r²SCAN predicts that Mg4Ga2Al (P-1) has an atomic volume of 19.8 Å^3/atom.